HSE06 predicts that a neutral Fe vacancy in triclinic Ni₅Pt₄Fe₄ [No. 2] (supercell size: 26 atoms) has a density of states within about 0.4 eV of the Fermi energy of 0.316 states/eV per atom, a DOS spin polarization near EF of -33.13 %, a total spin moment ms of the cell of 34.34 Bohr magnetons and a maximum atom-resolved spin moment of 3.604 Bohr magnetons.
LAK predicts that tetragonal TiZr₂Mg [No. 123] has a density of states within about 0.2 eV of the Fermi energy of 0.831 states/eV per atom and a mean carrier speed at the Fermi energy of 2.635 10⁵ m/s.
r2SCAN predicts that tetragonal Cr₂Zr [No. 141] has a color coordinate L* of 80, an a* of -2, a CIELAB b* of 4 and a C* (CIELAB color) of 4.
r²SCAN+rVV10 predicts that Nb₄AlC₃(0001) (P6₃/mmc)/Nb(110) (Im-3m) has an ideal work of separation (W_sep) of 4.85 J m⁻², a shortest film–substrate distance of 2.89 Å and a Φ(Nb₄AlC₃) − Φ(Nb) of -0.12 eV.
r2SCAN gives the (110) surface of Cd2ZnO3 [Imm2] (ending in half a plane of O over Cd) an isotropic surface stress f (tensile positive) of 1.2 N/m.
r²SCAN+U+rVV10 gives MnZrF6·5H2O [C2] an average electron effective mass of 20.00 mₑ.
r2SCAN predicts that tetragonal AlIr₄ [No. 87] has an elastic stiffness constant C11 of 470 GPa, an elastic stiffness constant C12 of 246 GPa, an elastic stiffness constant C13 of 229 GPa, an elastic stiffness constant C33 of 446 GPa, an elastic stiffness constant C44 of 195 GPa and an elastic stiffness constant C66 of 183 GPa.
Measurements on Fe (Im-3m) find a linear thermal expansion coefficient of 12 10⁻⁶/K (bcc, 298 K). r2SCAN gives bcc iron a mean coefficient of linear thermal expansion at 100 K of 6.4 ppm/°C, a mean coefficient of linear thermal expansion at 200 K of 10.6 ppm/°C, a mean coefficient of linear thermal expansion at 300 K of 11.9 ppm/°C, a mean coefficient of linear thermal expansion at 400 K of 12.4 ppm/°C, a mean coefficient of linear thermal expansion at 500 K of 12.7 ppm/°C and a mean coefficient of linear thermal expansion at 700 K of 13.0 ppm/°C.
r2SCAN gives InTaF6 [R-3m] a theoretical minimum direct energy gap of 4.12 eV and a theoretical fundamental gap including spin–orbit effects of 3.95 eV.
r2SCAN predicts that the (10-11) surface plane of hexagonal SnRu₃Hf₃As₂ [No. 189] has a γ_surf of 1.6 J m⁻².
r2SCAN gives hexagonal Dy₅Ge₃C [No. 193] a main component Vzz of the EFG tensor at Ge of 9.90 ×10²¹ V/m², a ηQ(Ge) of 0.20, a magnitude of CQ(Ge) of 46.9 MHz, a highest zero-field quadrupole resonance frequency of the Ge nuclei of 7.80 MHz, a main component Vzz of the EFG tensor at C of -1.19 ×10²¹ V/m² and a ηQ(C) of 0.00.
r²SCAN+rVV10 gives FrYbCuS3 [Cmcm] an average volume per atom of 26 Å³ per atom.
r²SCAN+rVV10 gives orthorhombic NO₂BrF₄ [No. 62] a formation enthalpy of -0.7 eV per atom.
r²SCAN with spin–orbit coupling predicts that trigonal Mo₂WTe₆ [No. 156] (remark: The undoped crystal's own electrons and holes change the coefficient by 10 μV/K or more up to 10¹⁸ per cm³ at 600 K and up to 10¹⁹ at 900 K, and the second set's often at heavier doping and lower temperature too. Those values hang on the gap, and on giving electrons and holes the same relaxation time. r2SCAN usually makes a gap too narrow. HSE06 gives these bands a gap of 0.87 eV) has an undoped electrical conductivity over relaxation time at 600 K of 0.010 ×10¹⁸ per Ω m s and an undoped electrical conductivity over relaxation time at 900 K of 0.15 ×10¹⁸ per Ω m s.
r²SCAN+U+rVV10 predicts that monoclinic Mn₂TlKBr₆ [No. 15] has a main component Vzz of the EFG tensor at K of -0.71 ×10²¹ V/m², a ηQ(K) of 0.55, a magnitude of CQ(K) of 1.03 MHz, a highest zero-field quadrupole resonance frequency of the K nuclei of 0.543 MHz, a main component Vzz of the EFG tensor at Tl of -4.09 ×10²¹ V/m² and a ηQ(Tl) of 0.27.
r²SCAN with spin–orbit coupling predicts that n-type conduction in rhombohedral TaBiBa₂O₆ has a thermopower S with 1e+18 carriers/cm³ at 900 K of -688 μV K⁻¹, a thermopower S with 1e+19 carriers/cm³ at 900 K of -490 μV K⁻¹, a thermopower S with 1e+20 carriers/cm³ at 900 K of -297 μV K⁻¹ and a thermopower S with 1e+21 carriers/cm³ at 900 K of -129 μV K⁻¹.